{"compound": "HfCoBi", "space_group": "Pmma", "method": "r²SCAN+rVV10", "unit cell volume (Z = 2) [Å³]": 131.3, "volume per atom [Å³]": 21.89}
{"compound": "Na2ZnGe2Se6", "space_group": "I4/mcm", "method": "optB86b-vdW", "volume of the unit cell (44 atoms) [Å³]": 1134, "volume per atom [Å³]": 25.78}